First-principles data

Q: What does DFT-r2SCAN give for delafossite CuSmO$_2$ (remark: 4f moments left out)?
A: The M$_{tot}$ per f.u. is 0.00 μB.

Task: estimate the r2SCAN+rVV10 result for Y5IrPt2Sb2 (Cmcm).
Answer: total magnetic moment per formula unit 0.00 μB

Task: estimate the DFT-PBEsol result for ZrTi2Rh (Cmcm).
Answer: total magnetic moment 0.00 μB/formula unit

Q: What does DFT-r2SCAN give for CeNiGa (Pnma) (remark: the magnetic order is undecided)?
A: The magnetic moment is 0.00 μB per formula unit.